DFT results

Ti2NbIn in P42/mmc by r2SCAN+rVV10 -> volume 18 Å³ per atom
La3SbSe3 in R3c, No. 161 by HSEsol -> calculated least direct gap 0.95 eV, calculated band gap with spin-orbit coupling 0.88 eV, density 6.76 g/cm³, energy above competing phases -1 meV/atom
CaCuI3 in C2/m, No. 12 by r2SCAN+rVV10 -> energy of formation -1.1 eV per atom
MgHCl in P4/nmm, No. 129 by r2SCAN -> calculated least direct gap 3.29 eV
Cu3GeO5 in P-1, No. 2 by r2SCAN -> density 6.10 g/cm³, energy above competing phases 129 meV/atom, cohesive energy 4.29 eV/atom, states at Fermi level 0.04 per eV per atom
Mn2CoSb in Cmcm, No. 63 by r2SCAN -> density 7.93 g/cm³, cohesive energy 3.47 eV/atom
Ga2TeSe in R3m, sheet, 3 layers by revPBE+D3(BJ) (remark: doubtful) -> surface ionization energy 4.3 eV
SrCu2Sn2 in C2/m, No. 12 by r2SCAN -> calculated band gap 0.0 eV
body-centered cubic silver(I) phosphate by r2SCAN -> density 6.37 g/cm³, cohesive energy 4.14 eV/atom [experimental value: density 6.37 g/cm³ (cubic, 298 K)]
ScAlN2 in R-3m by PBEsol (remark: doubtful) -> lattice thermal conductivity along the c axis at 300 K 26.02 W/(m K)
Ti2Ir2Al in I4/mmm by r2SCAN -> net moment 0.0 μB per atom
HfTi2CN2 in P-3m1 by r2SCAN -> bulk modulus 254 GPa